DFT-r2SCAN run on B1 yttrium nitride finished: cell volume = 117.4 Å³, number of formula units Z = 4
DFT-r2SCAN run on Ba5Mg4Zn4 (space group I4/m, No. 87) finished: cell volume = 845.0 Å³, number of formula units Z = 2